formula & space group & theory & remark & total magnetic moment [μB per formula unit] \\
\hline
tetragonal potassium manganese trichloride & No. 127 & r2SCAN+U & - & 0.00 \\
Ni2BeGaGe & P3m1 & r2SCAN meta-GGA & - & 0.00 \\
monoclinic silver(I) tellurite & No. 14 & HSEsol & - & 0.00 \\
orthorhombic FeAlMoO$_{4}$ & No. 74 & r2SCAN+U & - & 0.00 \\
orthorhombic Cu$_{3}$NbTe$_{2}$Se$_{2}$ & No. 35 & r2SCAN meta-GGA & - & 0.00 \\
monoclinic Sc$_{5}$Ni & No. 12 & r2SCAN meta-GGA & - & 0.99 \\
hexagonal manganese monosulfide & No. 194 & revPBE & not the ground state; doubtful: it relaxed to a cell whose proportions differ from the given one's by over 8% & 4.50 \\
rhombohedral WMoB$_{4}$ & No. 160 & r2SCAN meta-GGA & - & 0.00 \\
orthorhombic Co$_{2}$Se & No. 63 & r2SCAN+rVV10 & - & 2.97 \\
BiV3O9 & C2/c & r2SCAN+rVV10 & - & 0.00 \\
cubic NaPrRuH$_{6}$ & No. 216 & DFT (PBEsol) & another spin order may be lower & 2.00 \\
C15 TmPt$_{2}$ & - & RPBE & 4f moments left out & 0.00 \\
VTc2Si & Fm-3m & r2SCAN meta-GGA & - & 0.00 \\
NbFeSb & Pnma & r2SCAN meta-GGA & - & 0.00 \\
Sr8Pd23NbO32 & Imm2 & r2SCAN meta-GGA & - & 0.00 \\
monoclinic Mn$_{2}$Fe$_{3}$VO$_{8}$ & No. 12 & r2SCAN+U & - & 21.0 \\